[DFT-r2SCAN] cubic InSc₃O (100) surface (Pm3̄m), ScIn termination above Sc₂O: vacuum work function = 3.43 eV